double perovskite Ba2ScSbO6 was studied in MACE-MPA-0 (machine-learned potential), where its volume of the conventional unit cell (Z = 4) equals 572.6 Å³ and its volume per atom equals 14.31 Å³.
Within r²SCAN+rVV10, KNaMnCl6 (P312) is found to have a unit cell volume of 243.9 Å³ and a number of atoms in the cell of 9.
Ba4TeI4 (C2/m) was studied in DFT (PBEsol), where its conventional cell volume (18 atoms) equals 791.7 Å³ and its volume per atom equals 43.98 Å³.
TiGeO4 (Cmmm) was studied in rigid-ion Morse (force field), where its unit-cell volume equals 119.1 Å³ and its number of formula units Z equals 2.